Interstitial H in Sn2TeI2 (P21/m) was studied in r2SCAN+rVV10, against HSE06's band edges, where its deepest defect transition level, from the nearer of the VBM and CBM equals 0.55 eV, its donor depth below Ec equals 0.94 eV, its EA − EV equals 0.55 eV and its E_f(H_i⁺, EF = E_VBM) equals 1.13 eV.
Within r2SCAN, against HSE06's band edges, a Zn substitutional on Ga (Zn(Ga)) in monoclinic gallia is found to have a deepest defect transition level, from the nearer of the VBM and CBM of 1.47 eV and a Zn acceptor ionization energy of 1.47 eV.